| Formula | Symmetry | Theory | ρ [g/cm3] | ⟨d_NN⟩ [angstrom] | Lattice parameter a [angstrom] | Length of lattice vector c [angstrom] | avg. NN distance at the Zn site (6 neighbors) [angstrom] |
|---|---|---|---|---|---|---|---|
| Zn3SnSe2Te2 | R3m | r²SCAN | 6.555 | 2.772 | 4.019 | 39.56 | 2.799 |